Calculated properties

Task: estimate the r²SCAN+rVV10 shifted to the HSE06 gap result for C11H10AgN3O3 [P2/c].
Answer: refractive index extrapolated to infinite wavelength 1.80, optical permittivity ε_opt 3.25, n at 589 nm 1.85, Δn(λ → ∞) 0.127, birefringence (λ = 589 nm) 0.145 and Abbe number V_d 23

Q: What does r2SCAN give for CRhZr3 [Cmcm]?
A: The plasma frequency is 2.74 eV, the square root of the mean-square Fermi velocity is 2.31 ×10⁵ m/s, the bulk resistivity × electron mean free path is 17.1 ×10⁻¹⁶ Ω m², the lowest plasma frequency ω_p is 2.06 eV, the largest principal value of ω_p is 3.51 eV and the ρ × λ (best axis) is 11.5 ×10⁻¹⁶ Ω m².